We ran r²SCAN on Ba4Sr5Ca3 [No. 2] and found that its electron count per formula unit in the interstitial region is 0.17.
We ran r²SCAN on Y12Ni6Ga [No. 204] and found that its electron count per formula unit in the interstitial region is 1.37.